Calculated properties

r²SCAN run on orthorhombic MgZn2Se2Te [No. 44], (1 0 0) surface plane, film thickness 6.2 Å finished: CBM depth below vacuum = 3.28 eV
r2SCAN+rVV10 run on tetragonal SrZn2Bi2 [No. 139] finished: magnitude of the Zn quadrupole coupling constant = 16.9 MHz, highest-frequency Zn NQR line = 5.06 MHz, zz component of the Bi electric-field-gradient tensor in its principal axis system = -52.6 ×10²¹ V/m², Bi-site field-gradient asymmetry parameter = 0.00, magnitude of the Bi quadrupole coupling constant = 536 MHz, highest-frequency Bi NQR line = 89.4 MHz
r²SCAN run on monoclinic IrZn13 [No. 12] finished: D(EF) = 0.20 per eV per atom
PBEsol run on tetragonal SmNiRuGe2 [No. 119], under 1.5 GPa pressure finished: density of states N(E) averaged over approximately EF ± 0.2 eV = 2.010 states/eV per atom, spin polarization P close to the Fermi level = 78.24 %, largest atomic spin magnetic moment = 5.548 μ_B
r²SCAN run on tetragonal BaPdAgSn2 [No. 119] finished: magnitude of the Pd quadrupole coupling constant = 34.5 MHz, highest-frequency Pd NQR line = 10.3 MHz, zz component of the Ag electric-field-gradient tensor in its principal axis system = 1.88 ×10²¹ V/m², Ag-site field-gradient asymmetry parameter = 0.00, zz component of the Sn electric-field-gradient tensor in its principal axis system = 10.6 ×10²¹ V/m², Sn-site field-gradient asymmetry parameter = 0.06
r2SCAN+rVV10 with HSE06 band edges run on CrSb(10-11) [P63/mmc]/TlBr(110) [Pm-3m] stack, coincidence cell 2 (remark: this method failed a lab check: a barrier's change between two metals on one substrate) finished: n-type SBH = 0.0950 eV, p-type SBH = 1.76 eV
PBEsol run on tetragonal ordered Sn0.5Ge3.5C [No. 119], neutral carbon on the germanium site (site 4 of 4), 50-atom simulation cell finished: density of states N(E) averaged over approximately EF ± 0.4 eV = 0.257 states/eV per atom
r2SCAN+rVV10 run on amorphous Ti56Ta44 oxide (remark: a learned potential made the glass) finished: average O Born effective charge Z* = -2.61 e, average Ta Born effective charge Z* = 6.54 e, average Ti Born effective charge Z* = 5.18 e